When BrCeHI [P-3m1, No. 164] is calculated with r2SCAN+rVV10 shifted to the HSE06 gap, the refractive index at long wavelengths is 1.98, the electronic permittivity is 3.91, the refractive index at 589 nm is 2.02, the birefringence at long wavelengths is 0.038, the birefringence at 589 nm is 0.044 and the Abbe number is 36. We ran r2SCAN+SOC on electrons in Ba3Ga3TaSi2O14 [P321] and found that its Seebeck coefficient at 300 K (doping 1e+18 per cm³) is -457 μV/K, its Seebeck coefficient at 300 K (doping 1e+19 per cm³) is -263 μV/K, its Seebeck coefficient at 300 K (doping 1e+20 per cm³) is -106 μV/K and its Seebeck coefficient at 300 K (doping 1e+21 per cm³) is -38 μV/K. We ran HSEsol on CuK2NbS4 [Fddd, No. 70] and found that its electronic permittivity is 4.15, its lowest optical vibration at Γ is 28 cm⁻¹ and its highest vibration at Γ, with the longitudinal shift is 475 cm⁻¹. When MgMo2N4Zn [P-3m1, No. 164] is calculated with GGA-PBEsol, the lowest optical phonon at the zone centre (negative if imaginary) is 58.45 cm⁻¹, the mean electronic relative permittivity is 12.39 and the long-wavelength refractive index (mean over directions) is 3.520. When CoGaHfIr [F-43m, No. 216] is calculated with r2SCAN meta-GGA, the states at the Fermi level per eV per atom of its element (Hf 5d) is 0.29, the states at the Fermi level per eV per atom of its element (Co 3d) is 0.25, the states at the Fermi level per eV per atom of its element (Ir 5d) is 0.24, the states at the Fermi level per eV per atom of its element (Ga 4s) is 0.021 and the states at the Fermi level per eV per atom of its element (Ga 4p) is 0.20. When C14H12ClCuN2O4 [C2/c, No. 15] is calculated with r2SCAN+rVV10, the energy above hull is 253 meV/atom, the cohesive energy is 5.04 eV/atom and the density is 1.86 g/cm³. When Cl8H2PtTl [C2/m, No. 12] is calculated with r2SCAN+rVV10, the electron mass (along c) is 3.8 m_e and the electron mass (along b) is 30 m_e. We ran r2SCAN meta-GGA on ScSnZn2 [P4/mmm, No. 123] and found that its states at Fermi level with spin-orbit coupling is 0.27 per eV per atom.